{"formula": "BaMg6Ga2", "sg": "#123", "xc": "DFT-r2SCAN", "shear elastic modulus [GPa]": 26.4, "modulus of elasticity [GPa]": 64.8, "negative ratio of transverse to axial strain": 0.23, "theoretical density [g/cm^3]": 3.20, "bulk modulus of elasticity [GPa]": 39.2, "universal anisotropy index A^U": 2.1}
{"formula": "H2S", "sg": "Pbcm", "xc": "r²SCAN+rVV10", "shear elastic modulus [GPa]": 4.4, "modulus of elasticity [GPa]": 11.2, "negative ratio of transverse to axial strain": 0.28, "theoretical density [g/cm^3]": 1.34, "bulk modulus of elasticity [GPa]": 8.4, "universal anisotropy index A^U": 4.6, "experimental value": "H2S (phase not stated): density = 1.12 g/cm³ (187.6 K, solid at melting point)"}
{"formula": "La5Se5S", "sg": "#12", "xc": "r²SCAN+rVV10", "shear elastic modulus [GPa]": 30.5, "modulus of elasticity [GPa]": 78.6, "negative ratio of transverse to axial strain": 0.29, "theoretical density [g/cm^3]": 5.68, "bulk modulus of elasticity [GPa]": 62.0, "universal anisotropy index A^U": 2.3}
{"formula": "Cs4TlSbCl12", "sg": "I41/amd", "xc": "r²SCAN+rVV10", "shear elastic modulus [GPa]": 8.1, "modulus of elasticity [GPa]": 20.5, "negative ratio of transverse to axial strain": 0.27, "theoretical density [g/cm^3]": 3.89, "bulk modulus of elasticity [GPa]": 14.8, "universal anisotropy index A^U": 0.48}
{"formula": "TiVMo4", "sg": "#12", "xc": "DFT-r2SCAN", "shear elastic modulus [GPa]": 93.4, "modulus of elasticity [GPa]": 246, "negative ratio of transverse to axial strain": 0.32, "theoretical density [g/cm^3]": 8.79, "bulk modulus of elasticity [GPa]": 224, "universal anisotropy index A^U": 0.42}
{"formula": "ScSe2S", "sg": "#63", "xc": "r²SCAN+rVV10", "shear elastic modulus [GPa]": 32.5, "modulus of elasticity [GPa]": 83.0, "negative ratio of transverse to axial strain": 0.28, "theoretical density [g/cm^3]": 4.86, "bulk modulus of elasticity [GPa]": 53.3, "universal anisotropy index A^U": 3.2}
{"formula": "Mg30ZnMnO32", "sg": "P4/mmm", "xc": "r²SCAN+U", "shear elastic modulus [GPa]": 129, "modulus of elasticity [GPa]": 309}
{"formula": "Li2SiO3 (lithium metasilicate)", "sg": "#36", "xc": "DFT-r2SCAN", "shear elastic modulus [GPa]": 55.2, "modulus of elasticity [GPa]": 135, "negative ratio of transverse to axial strain": 0.23, "theoretical density [g/cm^3]": 2.55, "bulk modulus of elasticity [GPa]": 82.1, "universal anisotropy index A^U": 0.20, "experimental value": "density = 2.478 g/cm³ (orthorhombic)"}
{"formula": "rock-salt yttrium arsenide", "xc": "DFT-r2SCAN", "shear elastic modulus [GPa]": 58, "modulus of elasticity [GPa]": 140}
{"formula": "SrPd3Ag2", "sg": "#191", "xc": "DFT-r2SCAN", "shear elastic modulus [GPa]": 43.5, "modulus of elasticity [GPa]": 114, "negative ratio of transverse to axial strain": 0.31, "theoretical density [g/cm^3]": 8.79, "bulk modulus of elasticity [GPa]": 98.9, "universal anisotropy index A^U": 0.16}
{"formula": "TaNbB", "sg": "#63", "xc": "r²SCAN+rVV10", "shear elastic modulus [GPa]": 146, "modulus of elasticity [GPa]": 364}
{"formula": "Cu3O4", "sg": "#72", "xc": "DFT-r2SCAN", "shear elastic modulus [GPa]": 47.2, "modulus of elasticity [GPa]": 120, "negative ratio of transverse to axial strain": 0.28, "theoretical density [g/cm^3]": 5.65, "bulk modulus of elasticity [GPa]": 64.6, "universal anisotropy index A^U": 2.8}
{"formula": "SrRh3Ge2", "sg": "P6/mmm", "xc": "DFT-r2SCAN", "shear elastic modulus [GPa]": 78.9, "modulus of elasticity [GPa]": 200, "negative ratio of transverse to axial strain": 0.27, "theoretical density [g/cm^3]": 8.52, "bulk modulus of elasticity [GPa]": 142, "universal anisotropy index A^U": 0.09}
{"formula": "NaScB2O5", "sg": "#14", "xc": "DFT-r2SCAN", "shear elastic modulus [GPa]": 42.5, "modulus of elasticity [GPa]": 106, "negative ratio of transverse to axial strain": 0.25, "theoretical density [g/cm^3]": 2.86, "bulk modulus of elasticity [GPa]": 67.8, "universal anisotropy index A^U": 1.1}
{"formula": "Sc2AuGa2", "sg": "#127", "xc": "DFT-r2SCAN", "shear elastic modulus [GPa]": 64.1, "modulus of elasticity [GPa]": 159, "negative ratio of transverse to axial strain": 0.24, "theoretical density [g/cm^3]": 7.66, "bulk modulus of elasticity [GPa]": 102, "universal anisotropy index A^U": 0.17}
{"formula": "TiSnS4", "sg": "P2/m", "xc": "r²SCAN+rVV10", "shear elastic modulus [GPa]": 22.5, "modulus of elasticity [GPa]": 56.0, "negative ratio of transverse to axial strain": 0.25, "theoretical density [g/cm^3]": 3.81, "bulk modulus of elasticity [GPa]": 26.6, "universal anisotropy index A^U": 4.7}
{"formula": "V4Fe2N", "sg": "#227", "xc": "DFT-r2SCAN", "shear elastic modulus [GPa]": 130, "modulus of elasticity [GPa]": 321, "negative ratio of transverse to axial strain": 0.23, "theoretical density [g/cm^3]": 6.82, "bulk modulus of elasticity [GPa]": 199, "universal anisotropy index A^U": 0.03}
{"formula": "YRu2", "sg": "P63/mmc", "xc": "DFT-PBEsol", "shear elastic modulus [GPa]": 48, "modulus of elasticity [GPa]": 132}
{"formula": "C5H11Cl3GaN", "sg": "#2", "xc": "r²SCAN+rVV10", "shear elastic modulus [GPa]": 4.2, "modulus of elasticity [GPa]": 11.0, "negative ratio of transverse to axial strain": 0.32, "theoretical density [g/cm^3]": 1.79, "bulk modulus of elasticity [GPa]": 9.9, "universal anisotropy index A^U": 2.9}
{"formula": "LaNbGa", "sg": "#129", "xc": "DFT-r2SCAN", "shear elastic modulus [GPa]": 20.7, "modulus of elasticity [GPa]": 54.3, "negative ratio of transverse to axial strain": 0.31, "theoretical density [g/cm^3]": 6.74, "bulk modulus of elasticity [GPa]": 43.4, "universal anisotropy index A^U": 3.6}
{"formula": "Ta2V3Mn", "sg": "R-3m", "xc": "DFT-r2SCAN", "shear elastic modulus [GPa]": 99.7, "modulus of elasticity [GPa]": 261, "negative ratio of transverse to axial strain": 0.31, "theoretical density [g/cm^3]": 10.9, "bulk modulus of elasticity [GPa]": 228, "universal anisotropy index A^U": 0.07}
{"formula": "AgGe3Te4", "sg": "#6", "xc": "r²SCAN+rVV10", "shear elastic modulus [GPa]": 17.8, "modulus of elasticity [GPa]": 47.2, "negative ratio of transverse to axial strain": 0.33, "theoretical density [g/cm^3]": 6.75, "bulk modulus of elasticity [GPa]": 44.2}
{"formula": "MgZnS2", "sg": "I-42d", "xc": "DFT-r2SCAN", "shear elastic modulus [GPa]": 26.7, "modulus of elasticity [GPa]": 70.7, "negative ratio of transverse to axial strain": 0.33, "theoretical density [g/cm^3]": 3.03, "bulk modulus of elasticity [GPa]": 68.3, "universal anisotropy index A^U": 1.1}
{"formula": "Y2Ni2Ga", "sg": "#71", "xc": "DFT-r2SCAN", "shear elastic modulus [GPa]": 36.2, "modulus of elasticity [GPa]": 96.7, "negative ratio of transverse to axial strain": 0.34, "theoretical density [g/cm^3]": 6.60, "bulk modulus of elasticity [GPa]": 98.2, "universal anisotropy index A^U": 0.68}
{"formula": "Ag3FeV2O8", "sg": "#15", "xc": "r²SCAN+U", "shear elastic modulus [GPa]": 21.9, "modulus of elasticity [GPa]": 60.9, "negative ratio of transverse to axial strain": 0.39, "theoretical density [g/cm^3]": 5.63, "bulk modulus of elasticity [GPa]": 84.2, "universal anisotropy index A^U": 1.8}
{"formula": "CaHfSb2", "sg": "#166", "xc": "r²SCAN+rVV10", "shear elastic modulus [GPa]": 36.9, "modulus of elasticity [GPa]": 92.4, "negative ratio of transverse to axial strain": 0.25, "theoretical density [g/cm^3]": 6.95, "bulk modulus of elasticity [GPa]": 62.0, "universal anisotropy index A^U": 1.4}
{"formula": "BaMoSbO6", "sg": "#149", "xc": "r²SCAN+U", "shear elastic modulus [GPa]": 36.7, "modulus of elasticity [GPa]": 97.0, "negative ratio of transverse to axial strain": 0.32, "theoretical density [g/cm^3]": 5.32, "bulk modulus of elasticity [GPa]": 78.1, "universal anisotropy index A^U": 2.0}
{"formula": "Sn2Te3", "sg": "#166", "xc": "r²SCAN+rVV10", "shear elastic modulus [GPa]": 9, "modulus of elasticity [GPa]": 24}
{"formula": "ordered SrSe0.5S0.5", "sg": "#123", "xc": "r²SCAN+rVV10", "shear elastic modulus [GPa]": 33.3, "modulus of elasticity [GPa]": 81.8, "negative ratio of transverse to axial strain": 0.23, "theoretical density [g/cm^3]": 4.12, "bulk modulus of elasticity [GPa]": 50.2, "universal anisotropy index A^U": 0.63}